| crystal | symmetry | theory | result |
|---|---|---|---|
| Hg3SeS2 | Cc, #9 | HSE | magnetic moment 0.00 μB/formula unit |
| NaBa2Cu3S5 | C2/m, #12 | r²SCAN | total magnetic moment per formula unit 0.00 μB |
| Cu2FeVO4 | P21/m, #11 | r²SCAN | net magnetisation per formula unit 0.00 μB |
| GdNiSb | P63/mmc | GGA-PBE | net moment per formula unit 7.1 μB |